First-principles data

AlBNAs [Cm]
functional: optB88-vdW
volume of the unit cell (16 atoms): 225.2 Å³
volume per atom: 14.08 Å³

Ba3Sr3O2S4 [Cm, no. 8]
functional: PBEsol
volume of the unit cell (24 atoms): 612.0 Å³

Nb3MoN2 [P3m1, no. 156]
functional: PET-MAD-S 1.6 (machine-learned potential)
volume of the unit cell: 79.64 Å³
number of formula units Z: 1

ZrCuSi [P-6m2, no. 187]
functional: PBEsol
volume of the unit cell (Z = 1): 46.45 Å³
volume per atom: 15.48 Å³

RbPbPrBr6 [P-31c, no. 163]
functional: r²SCAN+rVV10
volume of the unit cell (18 atoms): 718.9 Å³
volume per atom: 39.94 Å³

niningerite (MgS)
functional: LDA
volume of the unit cell: 135.0 Å³
number of formula units Z: 4

LaMg5Hg2 [Immm]
functional: r2SCAN
volume of the unit cell (16 atoms): 387.2 Å³

RbKAgSb [P-6m2, no. 187]
functional: PBEsol
volume of the unit cell: 268.1 Å³
number of formula units Z: 2
volume per atom: 33.52 Å³

Sn3MgO4 [P-1]
functional: PBEsol
volume of the unit cell: 272.5 Å³
number of atoms in the cell: 16

LaZn [Pm-3m, no. 221]
functional: PBE
volume of the unit cell: 53.10 Å³
number of formula units Z: 1

thiospinel CuTi2S4 [Fd-3m, no. 227]
functional: r2SCAN
volume of the unit cell: 994.6 Å³
number of formula units Z: 8
volume per atom: 17.76 Å³

Ba2HfZrN4 [P4/nmm, no. 129]
functional: r2SCAN
volume of the unit cell: 289.4 Å³
number of formula units Z: 2
volume per atom: 18.09 Å³

GeSi3 [P2/m, no. 10]
functional: revPBE
volume of the unit cell: 172.4 Å³
number of formula units Z: 2
volume per atom: 21.55 Å³

HfTaOsSn [P4/nmm, no. 129]
functional: r2SCAN
volume of the unit cell: 156.2 Å³
number of formula units Z: 2

CeHCl2 [P6_3/mmc, no. 194]
functional: rVV10
volume of the unit cell: 175.2 Å³
number of formula units Z: 2
volume per atom: 21.90 Å³

Li5GaO4 [P2/m, no. 10]
functional: WC
volume of the unit cell (10 atoms): 83.59 Å³